Simulation summary

MACE-MPA-0 (machine-learned potential) run on Na2HfTaO6 (space group P4/mmm, #123) finished: unit-cell volume (Z = 1) = 133.7 Å³
CHGNet 0.3.0 (machine-learned potential) run on Ir3Cd7 (space group Im-3m, #229) finished: unit-cell volume (40 atoms) = 836.3 Å³
r²SCAN run on LuZnSn2 (space group P4/nmm, #129) finished: conventional cell volume (Z = 2) = 178.0 Å³
r2SCAN+rVV10 run on Sn4SeS3 (space group P-1, #2) finished: volume of the unit cell = 399.1 Å³, number of formula units Z = 2, volume per atom = 24.94 Å³
r²SCAN run on AuAs2 (space group Pa-3, #205) finished: unit-cell volume = 244.6 Å³, number of atoms in the cell = 12
r2SCAN+D3(BJ) run on Ca2BiSbSe4F2 (space group Imma, #74) finished: conventional cell volume (40 atoms) = 918.0 Å³
PET-OMat-S (machine-learned potential) run on Heusler MgNi2In (space group Fm-3m) finished: volume of the conventional unit cell (Z = 4) = 235.4 Å³
r²SCAN run on LaYMn4Si4 (space group P4/mmm) finished: unit cell volume = 176.6 Å³, number of formula units Z = 1
GFN1-xTB (tight binding) run on PbSi7 (space group R3) finished: unit cell volume (hexagonal axes, 24 atoms) = 521.9 Å³
SevenNet-l3i5+D3(BJ) (machine-learned potential) run on Li2TeF6 (space group P-31m) finished: volume of the unit cell = 105.4 Å³, number of atoms in the cell = 9
r²SCAN run on SrNi2Pd3 (space group P6/mmm) finished: conventional cell volume = 102.2 Å³, number of formula units Z = 1, volume per atom = 17.04 Å³
r²SCAN run on PaPd2Sn (space group Fm-3m, #225) finished: cell volume V (16 atoms) = 319.7 Å³
r2SCAN+rVV10 run on RbCeGaS4 (space group P2_1/m, #11) finished: cell volume V (Z = 2) = 359.5 Å³, volume per atom = 25.68 Å³
r²SCAN run on Sc2Te3 (space group C2/c, #15) finished: volume of the conventional unit cell (Z = 4) = 607.9 Å³
r²SCAN run on CsTa(BO3)2 (space group R-3m, #166) finished: volume of the unit cell (hexagonal axes) = 429.3 Å³, number of formula units Z = 3
HSE run on TiPdCuIn (space group F-43m) finished: unit cell volume = 251.9 Å³, number of atoms in the cell = 16, volume per atom = 15.75 Å³
GGA-PBEsol run on W2ReO9 (space group P-3m1, #164) finished: conventional cell volume (Z = 1) = 163.9 Å³
r2SCAN+rVV10 run on Ag2CuAl3 (space group Cmmm) finished: volume of the conventional unit cell = 182.5 Å³, number of atoms in the cell = 12, volume per atom = 15.21 Å³
GGA-PBEsol run on UO3 (space group P212121) finished: volume of the unit cell = 211.0 Å³, number of formula units Z = 4
GGA-PBEsol run on Mg2Ge2PSb3 (space group C2, #5) finished: unit cell volume (16 atoms) = 455.9 Å³
PET-OMat-S (machine-learned potential) run on Zn2SSe (space group P3m1, #156) finished: unit cell volume = 87.61 Å³, number of atoms in the cell = 4
r2SCAN+rVV10 run on BiNbO3 (space group P2_1, #4) finished: cell volume = 1266 Å³, number of formula units Z = 16
r2SCAN+rVV10 run on Ba4Pt2Bi (space group I-42d) finished: unit cell volume = 993.4 Å³, number of formula units Z = 4
MACE-MPA-0 (machine-learned potential) run on Ta2WFe (space group P4/mmm) finished: volume of the unit cell (4 atoms) = 63.31 Å³
r²SCAN run on ZnBe2N2 (space group P-3m1, #164) finished: unit-cell volume (5 atoms) = 38.35 Å³
r2SCAN+rVV10 run on Pt2Cu2Zn (space group R-3m, #166) finished: unit cell volume (hexagonal axes, 15 atoms) = 201.6 Å³
r2SCAN+D4 run on KLa3NiPtTe3 (space group R-3m) finished: volume of the conventional unit cell (hexagonal axes) = 1680 Å³, number of atoms in the cell = 54, volume per atom = 31.11 Å³
HSE run on Nb3CrC4 (space group Pm-3m, #221) finished: volume of the unit cell = 85.72 Å³, number of atoms in the cell = 8
r²SCAN run on CuGeAs (space group F-43m, #216) finished: cell volume (12 atoms) = 211.4 Å³, volume per atom = 17.61 Å³
r²SCAN run on Dy6CrSi2S14 (space group P1, #1) finished: unit cell volume (Z = 1) = 473.6 Å³
r²SCAN run on Y6Mg5Ag (space group Cmmm, #65) finished: conventional cell volume (24 atoms) = 649.0 Å³
SevenNet-l3i5 (machine-learned potential) run on TiNbN2 (space group I4_1/amd, #141) finished: volume of the conventional unit cell = 165.5 Å³, number of formula units Z = 4